First-principles data

[r2SCAN] Zr3S (P4_2/n): bulk modulus = 126 GPa
[r2SCAN] LaY2S4 (Cmcm): field gradient Vzz (La) = 13.4 ×10²¹ V/m², field gradient's asymmetry (La) = 0.89, quadrupole coupling size (La) = 66.8 MHz, highest NQR line (La) = 13.1 MHz, field gradient Vzz (Y) = -0.84 ×10²¹ V/m², field gradient's asymmetry (Y) = 0.13
[r2SCAN+D4] AlTiTe3Cl (Pm): density = 4.45 g/cm³, energy above competing phases = 35 meV/atom, states at Fermi level = 0.23 per eV per atom
[r2SCAN+rVV10] RbIn2Sn2Br7 (Imm2): energy above hull = 78 meV/atom, cohesive energy = 2.90 eV/atom, density = 4.19 g/cm³, formation energy with spin-orbit coupling = -0.937 eV/atom
[r2SCAN+rVV10] K2ReBr4Cl2 (C2/m): theoretical least direct gap = 1.78 eV, theoretical band gap with spin-orbit coupling = 1.50 eV
[optB86b-vdW+U] Rb2MnI4 (I4/mmm): largest spin moment on one atom = 4.587 μB
[r2SCAN] IrIn3 (Pnma), (0 1 0) surface plane, 12.5 Å slab: density of states within about 0.2 eV of the Fermi level = 0.588 states/eV per atom
[HSE06] ZrTaNbSi6 (P2): theoretical band gap = 0.00 eV
[r2SCAN] YCu3Pd4O12 (Im-3): mean spins with what they induce (Cu) = 1.05 μB
[r2SCAN+rVV10] monolayer HfS2 on Ti(11-20) (remark: the sheet didn't stay whole): unrelaxed work of separation = 3.602 J/m², spacing = 1.379 Å, work function of the contact = 3.257 eV, change of vacuum level on adding the sheet = 1.825 eV
[r2SCAN+rVV10] NiAs2S4 (C2/m): net magnetic moment = 0.00 μB per atom
[r2SCAN+rVV10] (H3O)2ZrF6 (C2/c): highest phonon frequency = 3130 cm-1, highest longitudinal phonon frequency at gamma = 3122 cm-1, mean phonon frequency = 855 cm-1, Debye temperature of the mean phonon frequency = 1640 K, widest phonon gap = 1050 cm-1, zero point energy = 159.0 meV/atom